{"formula": "Sc5NbRu6", "sg": "Immm, #71", "xc": "r2SCAN", "unscreened Drude plasma frequency ħω_p [eV]": 5.84, "lowest principal unscreened plasma frequency [eV]": 5.60, "first (lowest) plasmon energy [eV]": 11.33, "solar absorptivity of the opaque material [%]": 43, "visible light transmittance of a 10 nm film [%]": 24, "hyperbolic window width [eV]": 0.00}
{"formula": "RhCu4Zn5", "sg": "P4/mmm", "xc": "r2SCAN", "unscreened Drude plasma frequency ħω_p [eV]": 7.10, "lowest principal unscreened plasma frequency [eV]": 5.66, "first (lowest) plasmon energy [eV]": 13.50, "−Re(ε)/Im(ε) at a wavelength of 633 nm": 1.5, "solar absorptivity of the opaque material [%]": 24, "visible light transmittance of a 10 nm film [%]": 37}
{"formula": "SrSbAs", "sg": "P21/m", "xc": "r²SCAN+rVV10", "unscreened Drude plasma frequency ħω_p [eV]": 2.90, "lowest principal unscreened plasma frequency [eV]": 1.27, "first (lowest) plasmon energy [eV]": 13.27, "−Re(ε)/Im(ε) at a wavelength of 633 nm": 0.48, "solar absorptivity of the opaque material [%]": 50, "visible light transmittance of a 10 nm film [%]": 40}
{"formula": "Ta5AlB2", "sg": "I4/mcm, #140", "xc": "r2SCAN", "unscreened Drude plasma frequency ħω_p [eV]": 3.05, "lowest principal unscreened plasma frequency [eV]": 2.79, "first (lowest) plasmon energy [eV]": 21.63, "solar absorptivity of the opaque material [%]": 47, "visible light transmittance of a 10 nm film [%]": 25, "hyperbolic window width [eV]": 0.00}
{"formula": "La4CuAu2Sb8", "sg": "I-42m, #121", "xc": "r²SCAN+rVV10", "unscreened Drude plasma frequency ħω_p [eV]": 4.44, "lowest principal unscreened plasma frequency [eV]": 2.18, "first (lowest) plasmon energy [eV]": 13.85, "solar absorptivity of the opaque material [%]": 47, "visible light transmittance of a 10 nm film [%]": 28, "hyperbolic window width [eV]": 0.00}
{"formula": "Y3MgRu2", "sg": "P4/mmm, #123", "xc": "r2SCAN", "unscreened Drude plasma frequency ħω_p [eV]": 4.43, "first (lowest) plasmon energy [eV]": 11.49, "−Re(ε)/Im(ε) at a wavelength of 633 nm": 0.11, "solar absorptivity of the opaque material [%]": 42, "visible light transmittance of a 10 nm film [%]": 32, "hyperbolic window width [eV]": 0.00}
{"formula": "La2Ag3Zn2", "sg": "Cmcm", "xc": "r2SCAN", "unscreened Drude plasma frequency ħω_p [eV]": 3.00, "lowest principal unscreened plasma frequency [eV]": 2.37, "first (lowest) plasmon energy [eV]": 11.05, "−Re(ε)/Im(ε) at a wavelength of 633 nm": 0.55, "solar absorptivity of the opaque material [%]": 33, "visible light transmittance of a 10 nm film [%]": 32}
{"formula": "Pt3SnBi2", "sg": "Cmcm, #63", "xc": "r2SCAN", "unscreened Drude plasma frequency ħω_p [eV]": 4.90, "first (lowest) plasmon energy [eV]": 13.59, "−Re(ε)/Im(ε) at a wavelength of 633 nm": 0.84, "solar absorptivity of the opaque material [%]": 28, "visible light transmittance of a 10 nm film [%]": 25, "hyperbolic window width [eV]": 0.00}
{"formula": "SrCaGe2", "sg": "Pmc21, #26", "xc": "r2SCAN", "unscreened Drude plasma frequency ħω_p [eV]": 2.19, "lowest principal unscreened plasma frequency [eV]": 1.74, "first (lowest) plasmon energy [eV]": 12.46, "solar absorptivity of the opaque material [%]": 61, "visible light transmittance of a 10 nm film [%]": 23, "hyperbolic window width [eV]": 0.00}
{"formula": "Sr2AgZn4Ga3", "sg": "P-4m2, #115", "xc": "r2SCAN", "unscreened Drude plasma frequency ħω_p [eV]": 5.03, "lowest principal unscreened plasma frequency [eV]": 4.40, "first (lowest) plasmon energy [eV]": 11.75, "−Re(ε)/Im(ε) at a wavelength of 633 nm": 0.21, "solar absorptivity of the opaque material [%]": 34, "visible light transmittance of a 10 nm film [%]": 23}
{"formula": "La4GeBiSe2", "sg": "P2/m, #10", "xc": "r²SCAN+rVV10", "unscreened Drude plasma frequency ħω_p [eV]": 3.09, "lowest principal unscreened plasma frequency [eV]": 2.98, "first (lowest) plasmon energy [eV]": 0.82, "width of the transparency window above the plasmon [eV]": 0.00, "solar absorptivity of the opaque material [%]": 65, "visible light transmittance of a 10 nm film [%]": 48}
{"formula": "HfNi6Sn", "sg": "P4/mmm, #123", "xc": "r2SCAN", "unscreened Drude plasma frequency ħω_p [eV]": 2.51, "lowest principal unscreened plasma frequency [eV]": 2.45, "first (lowest) plasmon energy [eV]": 15.96, "−Re(ε)/Im(ε) at a wavelength of 633 nm": 0.49, "solar absorptivity of the opaque material [%]": 38, "visible light transmittance of a 10 nm film [%]": 23}
{"formula": "PtGaAl4", "sg": "I41/amd, #141", "xc": "r2SCAN", "unscreened Drude plasma frequency ħω_p [eV]": 5.66, "lowest principal unscreened plasma frequency [eV]": 5.58, "first (lowest) plasmon energy [eV]": 16.28, "solar absorptivity of the opaque material [%]": 43, "visible light transmittance of a 10 nm film [%]": 22, "hyperbolic window width [eV]": 0.00}
{"formula": "SrMgAg4Al2", "sg": "R-3m, #166", "xc": "r2SCAN", "unscreened Drude plasma frequency ħω_p [eV]": 6.27, "lowest principal unscreened plasma frequency [eV]": 4.80, "first (lowest) plasmon energy [eV]": 8.52, "−Re(ε)/Im(ε) at a wavelength of 633 nm": 1.4, "solar absorptivity of the opaque material [%]": 25, "visible light transmittance of a 10 nm film [%]": 41}
{"formula": "VCr2Si", "sg": "P42/mmc", "xc": "r2SCAN", "unscreened Drude plasma frequency ħω_p [eV]": 3.97, "lowest principal unscreened plasma frequency [eV]": 3.59, "first (lowest) plasmon energy [eV]": 21.44, "solar absorptivity of the opaque material [%]": 36, "visible light transmittance of a 10 nm film [%]": 11, "hyperbolic window width [eV]": 0.00}
{"formula": "AlTa4S8", "sg": "F-43m, #216", "xc": "r2SCAN", "unscreened Drude plasma frequency ħω_p [eV]": 1.57, "first (lowest) plasmon energy [eV]": 21.62, "solar absorptivity of the opaque material [%]": 71, "visible light transmittance of a 10 nm film [%]": 59, "average interband contribution to Im(ε) in the 800–2500 nm range": 3.7}
{"formula": "Sc4MgC2Sb", "sg": "P-6m2, #187", "xc": "r2SCAN", "unscreened Drude plasma frequency ħω_p [eV]": 3.17, "lowest principal unscreened plasma frequency [eV]": 0.65, "first (lowest) plasmon energy [eV]": 13.08, "solar absorptivity of the opaque material [%]": 45, "visible light transmittance of a 10 nm film [%]": 38, "hyperbolic window width [eV]": 0.00}
{"formula": "CaLaMg2", "sg": "P4/mmm, #123", "xc": "r2SCAN", "unscreened Drude plasma frequency ħω_p [eV]": 3.41, "lowest principal unscreened plasma frequency [eV]": 2.95, "first (lowest) plasmon energy [eV]": 10.11, "−Re(ε)/Im(ε) at a wavelength of 633 nm": 0.54, "solar absorptivity of the opaque material [%]": 38, "visible light transmittance of a 10 nm film [%]": 32}
{"formula": "LaPt2O4", "sg": "I41/a, #88", "xc": "r2SCAN", "unscreened Drude plasma frequency ħω_p [eV]": 2.79, "lowest principal unscreened plasma frequency [eV]": 0.60, "first (lowest) plasmon energy [eV]": 1.83, "width of the transparency window above the plasmon [eV]": 0.00, "solar absorptivity of the opaque material [%]": 63, "visible light transmittance of a 10 nm film [%]": 91}
{"formula": "SmRu4Sn6", "sg": "I-42m", "xc": "r2SCAN", "unscreened Drude plasma frequency ħω_p [eV]": 1.47, "lowest principal unscreened plasma frequency [eV]": 1.36, "first (lowest) plasmon energy [eV]": 15.53, "solar absorptivity of the opaque material [%]": 53, "visible light transmittance of a 10 nm film [%]": 24, "hyperbolic window width [eV]": 0.00}
{"formula": "Sc3CuGa2", "sg": "P-3m1", "xc": "r2SCAN", "unscreened Drude plasma frequency ħω_p [eV]": 2.75, "lowest principal unscreened plasma frequency [eV]": 2.61, "first (lowest) plasmon energy [eV]": 13.87, "solar absorptivity of the opaque material [%]": 48, "visible light transmittance of a 10 nm film [%]": 25, "hyperbolic window width [eV]": 0.00}
{"formula": "Ni3O4", "sg": "Fd-3m, #227", "xc": "r²SCAN+U", "unscreened Drude plasma frequency ħω_p [eV]": 2.87, "solar absorptivity of the opaque material [%]": 65, "visible light transmittance of a 10 nm film [%]": 57, "average interband contribution to Im(ε) in the 800–2500 nm range": 4.8}
{"formula": "CrMn2Fe", "sg": "P4/mmm, #123", "xc": "r2SCAN", "unscreened Drude plasma frequency ħω_p [eV]": 3.52, "lowest principal unscreened plasma frequency [eV]": 3.08, "first (lowest) plasmon energy [eV]": 11.39, "solar absorptivity of the opaque material [%]": 47, "visible light transmittance of a 10 nm film [%]": 17, "hyperbolic window width [eV]": 0.00}
{"formula": "Ni3Cu2Ga8", "sg": "Cmmm, #65", "xc": "r2SCAN", "unscreened Drude plasma frequency ħω_p [eV]": 6.30, "lowest principal unscreened plasma frequency [eV]": 5.73, "first (lowest) plasmon energy [eV]": 14.96, "−Re(ε)/Im(ε) at a wavelength of 633 nm": 0.35, "solar absorptivity of the opaque material [%]": 31, "visible light transmittance of a 10 nm film [%]": 26}